Simulation summary

Compound; Symmetry; Functional; Remark; Result
orthorhombic Sr4Bi2S (strontium bismuth sulfide); Cmce, No. 64; HSE06+SOC; -; "undoped Seebeck coefficient (a, 300 K) -500 μV/K; undoped Seebeck coefficient (a, 600 K) -329 μV/K; undoped Seebeck coefficient (a, 900 K) -240 μV/K; undoped Seebeck coefficient (b, 300 K) -324 μV/K; undoped Seebeck coefficient (b, 600 K) -270 μV/K; undoped Seebeck coefficient (b, 900 K) -221 μV/K"
Pd3Bi2S2; C2/m; r²SCAN+SOC; The undoped crystal's own electrons and holes change the coefficient by 10 μV/K or more up to 10²¹ per cm³ at 300 K, up to 10²¹ at 600 K and up to 10²¹ at 900 K, and the second set's often at heavier doping and lower temperature too. Those values, of which some even have their sign reversed, hang on the overlap, and on giving electrons and holes the same relaxation time. r2SCAN can close a real gap. HSE06 gives these bands no gap; "undoped Seebeck coefficient (300 K) -6 μV/K; undoped Seebeck coefficient (600 K) -12 μV/K; undoped Seebeck coefficient (900 K) -15 μV/K"
monoclinic CuMo2SbO8; C2/c, No. 15; r²SCAN+SOC; "The undoped crystal's own electrons and holes change the coefficient by 10 μV/K or more up to 10¹⁹ per cm³ at 600 K and up to 10²⁰ at 900 K, and the second set's often at heavier doping and lower temperature too. Those values, of which some even have their sign reversed, hang on the gap, and on giving electrons and holes the same relaxation time. r2SCAN usually makes a gap too narrow. HSE06 gives these bands a gap of 1.51 eV; The holes are so heavy that they may hop rather than move in bands, which the calculation assumes"; "undoped Seebeck coefficient (600 K) -514 μV/K; undoped Seebeck coefficient (900 K) -382 μV/K"
rhombohedral AlSiP; R3m, No. 160; HSE06+SOC; -; "undoped Seebeck coefficient (a, 900 K) -346 μV/K; undoped Seebeck coefficient (c, 900 K) -259 μV/K"
Bi2InS4F; C2/m; r²SCAN+SOC; -; "undoped Seebeck coefficient (best conducting, 900 K) -291 μV/K; undoped Seebeck coefficient (second, 900 K) -96 μV/K; undoped Seebeck coefficient (third, 900 K) 54 μV/K"
monoclinic Ba2CaGa2P4 (barium calcium gallium phosphide); C2/m, No. 12; r²SCAN+SOC; The undoped crystal's own electrons and holes change the coefficient by 10 μV/K or more up to 10¹⁹ per cm³ at 600 K and up to 10²⁰ at 900 K, and the second set's often at heavier doping and lower temperature too. Those values, of which some even have their sign reversed, hang on the gap, and on giving electrons and holes the same relaxation time. r2SCAN usually makes a gap too narrow. HSE06 gives these bands a gap of 0.86 eV; "undoped Seebeck coefficient (third, 300 K) -209 μV/K; undoped Seebeck coefficient (third, 600 K) -132 μV/K; undoped Seebeck coefficient (third, 900 K) -84 μV/K"
Ca2CdAs2; Cmc21; HSE06+SOC; -; "undoped Seebeck coefficient (a, 900 K) -426 μV/K; undoped Seebeck coefficient (b, 900 K) -310 μV/K; undoped Seebeck coefficient (c, 900 K) -434 μV/K"
HgS; P63/m; HSE06+SOC; -; "undoped Seebeck coefficient (600 K) -252 μV/K; undoped Seebeck coefficient (900 K) -195 μV/K"
CdZnSeS; R3m; r²SCAN+SOC; The undoped crystal's own electrons and holes change the coefficient by 10 μV/K or more up to 10¹⁸ per cm³ at 900 K, and the second set's often at heavier doping and lower temperature too. Those values hang on the gap, and on giving electrons and holes the same relaxation time. r2SCAN usually makes a gap too narrow. HSE06 gives these bands a gap of 1.49 eV; "undoped Seebeck coefficient (600 K) -572 μV/K; undoped Seebeck coefficient (900 K) -402 μV/K"
Ba2MgP2; Cmc21; HSE06+SOC; -; "undoped Seebeck coefficient (a, 900 K) -464 μV/K; undoped Seebeck coefficient (b, 900 K) -320 μV/K; undoped Seebeck coefficient (c, 900 K) -376 μV/K"
CdIn4P4S; R3m; HSE06+SOC; -; undoped Seebeck coefficient (900 K) -548 μV/K
SrSn3Te4; P4/mmm; HSE06+SOC; -; "undoped Seebeck coefficient (300 K) 130 μV/K; undoped Seebeck coefficient (600 K) 110 μV/K; undoped Seebeck coefficient (900 K) 85 μV/K"